Computed values

r²SCAN run on YCu4Au [F-43m], (110) facet, YCu2Au termination above 2 Cu finished: workfunction = 3.39 eV
r²SCAN run on Zr2TlC MAX phase, (10-10) facet, Tl (out of Zr2Tl) termination above 2 Zr (out of Zr2Tl) and 2 C finished: workfunction = 3.68 eV
r²SCAN run on Ni2CoSe4 [C2/m], (20-1) surface, ending in Se over Ni finished: workfunction = 5.21 eV
r²SCAN run on TiCoAs [Pnma], (100) facet, Ti termination above Co finished: workfunction = 3.10 eV